Simulation summary

crystal & space group & theory & result \\
\hline
ZnMoO4 & I41/a & B1WC & unit cell volume (Z = 4) 261.4 Å³ \\
SnSiS2Te2 & Pm, #6 & DFT (LDA) & volume of the conventional unit cell 142.6 Å³; number of atoms in the cell 6 \\
Mg2Zn3 & R-3m & DFT-PBEsol & conventional cell volume (hexagonal axes) 259.3 Å³; number of formula units Z 3 \\
SnZnAu2S3Se & P1, #1 & DFT-r2SCAN & volume of the conventional unit cell (Z = 1) 190.9 Å³; volume per atom 23.86 Å³ \\
TaSiC2 & Pmm2, #25 & DFT (LDA) & conventional cell volume 45.02 Å³; number of atoms in the cell 4; volume per atom 11.25 Å³ \\
IrV3TiZr & R3m, #160 & DFT-PBEsol & unit cell volume (hexagonal axes, Z = 3) 276.1 Å³; volume per atom 15.34 Å³ \\
MnS & P42/mnm, #136 & MACE-MPA-0 (machine-learned potential) & cell volume 190.4 Å³; number of formula units Z 4 \\
Hg2SiS4 & I-4, #82 & DFT-r2SCAN & unit cell volume 326.4 Å³; number of atoms in the cell 14; volume per atom 23.31 Å³ \\
TlGeI2Br & I4cm, #108 & r²SCAN+rVV10 & cell volume V (20 atoms) 732.4 Å³ \\
LaVO4 & I41/a & PET-OMat-S+D3(BJ) (machine-learned potential) & cell volume V (Z = 4) 324.4 Å³ \\
BSe & Fmm2, #42 & PET-MAD-S 1.6+D3(BJ) (machine-learned potential) & cell volume V 256.1 Å³; number of atoms in the cell 16 \\
Ga4NP3 & P3m1, #156 & DFT-r2SCAN & conventional cell volume (Z = 1) 143.7 Å³ \\
CuNiTi2 & P4/nmm, #129 & DFT-PBE & unit cell volume 112.4 Å³; number of atoms in the cell 8 \\
AlTaS4 & P-6m2 & PBE+D3(BJ) & volume of the conventional unit cell 213.7 Å³; number of atoms in the cell 12 \\
Ga4Rh2RuSr & R-3m, #166 & DFT-r2SCAN & unit cell volume (hexagonal axes) 425.8 Å³; number of atoms in the cell 24 \\
LaCuP & P63/mmc & DFT-r2SCAN & unit cell volume (Z = 2) 120.1 Å³ \\
Al2Se2S & Imm2, #44 & r²SCAN+rVV10 & conventional cell volume (10 atoms) 238.0 Å³ \\
TaSn & P6/mmm & DFT-r2SCAN & unit cell volume (6 atoms) 138.2 Å³; volume per atom 23.03 Å³ \\
HfRh4Zn2Al & P4/mmm & DFT-r2SCAN & unit cell volume (Z = 1) 113.2 Å³; volume per atom 14.15 Å³ \\
Co6NiGe & P-6m2, #187 & DFT-PBEsol & unit-cell volume (Z = 1) 85.26 Å³ \\
Ni2Rh3Hf3B & P-62m, #189 & DFT-PBEsol & conventional cell volume (Z = 1) 125.2 Å³ \\
RhCoAl2 & P4/mmm & MACE-MPA-0 (machine-learned potential) & unit cell volume 50.39 Å³; number of atoms in the cell 4; volume per atom 12.60 Å³ \\
Al2Pt2LaMg & P-3m1, #164 & r²SCAN+SOC & unit cell volume 118.3 Å³; number of formula units Z 1 \\
ZnGaInO4 & R3m, #160 & SevenNet-l3i5 (machine-learned potential) & cell volume V (hexagonal axes) 255.4 Å³; number of atoms in the cell 21 \\
NaGdTi2O6 & I-42m & DFT-PBEsol & unit-cell volume (20 atoms) 220.6 Å³ \\
Pb2AsI & R-3m, #166 & OFR2 & volume of the unit cell (hexagonal axes, 12 atoms) 385.0 Å³ \\
ZrTaN2 & P-6m2, #187 & DFT-PBE & unit cell volume (4 atoms) 45.38 Å³ \\
InSr2Si & Amm2, #38 & DFT-r2SCAN & cell volume (8 atoms) 256.7 Å³ \\
In2ZnS4 & I-42m, #121 & DFT-r2SCAN & unit cell volume (14 atoms) 340.8 Å³; volume per atom 24.34 Å³ \\
Cu4KRbCl4I2 & Pm, #6 & DFT-r2SCAN & cell volume 315.5 Å³; number of formula units Z 1 \\
M'-TaYO4 & - & MACE-MPA-0 (machine-learned potential) & unit-cell volume 152.8 Å³; number of atoms in the cell 12 \\
Rb10O & P4/mmm, #123 & DFT-r2SCAN & unit cell volume (Z = 1) 1058 Å³ \\